When SrNiAs2 (Cmcm) is calculated with r2SCAN, the principal component of the electric field gradient at the strontium site is -0.58 ×10²¹ V/m², the Sr quadrupolar asymmetry parameter ηQ is 0.03, the modulus of the strontium nuclear quadrupole coupling e²Qq/h is 4.26 MHz, the maximum strontium nuclear quadrupole resonance (NQR) frequency is 0.710 MHz, the principal component of the electric field gradient at the nickel site is 1.81 ×10²¹ V/m² and the Ni quadrupolar asymmetry parameter ηQ is 0.15.